{"formula": "TeO₂ (100) covered by K (110)", "xc": "r²SCAN+rVV10 with HSE06 band edges", "remark": "the interface didn't stay intact", "electron barrier [eV]": 1.15}
{"formula": "LaRu2Ge2", "sg": "I4/mmm", "case": "(101) surface, ending in half a plane of La over Ru", "xc": "r2SCAN", "work function [eV]": 3.39}
{"formula": "AgCd₂F₉Rb₃", "sg": "P3̄m1, no. 164", "xc": "r2SCAN", "resistivity times mean free path along worst axis [×10⁻¹⁶ Ω m²]": 413, "spin polarisation of current [%]": -100}
{"formula": "Gd₂Si", "sg": "I4/mcm, no. 140", "xc": "r2SCAN", "shear modulus [GPa]": 46, "Young's modulus [GPa]": 111}
{"formula": "MnAg2Sn", "sg": "Fm-3m", "xc": "AM05", "remark": "doubtful: it includes the strain energy of another functional's geometry", "formation energy [eV/atom]": 0.21}
{"formula": "Al₆O₁₁Sr₂", "sg": "Pnnm, no. 58", "xc": "r²SCAN shifted to the HSE06 gap", "onset of direct absorption at 1 per μm [eV]": 6.47, "theoretical onset above band gap [eV]": 0.53, "onset of direct absorption at 10 per μm [eV]": 7.54, "direct absorption at 589 nm [per μm]": 0.00, "efficiency of an ideal solar cell 0.5 μm thick by direct absorption [%]": 0.0}
{"formula": "Ca5Pd2Ga", "sg": "I4/mcm", "xc": "r2SCAN", "quadrupole coupling size (Ga) [MHz]": 2.83, "highest NQR line (Ga) [MHz]": 1.41}
{"formula": "NaMn6(P3O10)(P2O7)2", "sg": "P21/m", "xc": "r²SCAN+U", "electron mass (along a) [m_e]": 0.49, "electron mass (normal to the ab plane) [m_e]": 0.51, "electron mass (along b) [m_e]": 0.53}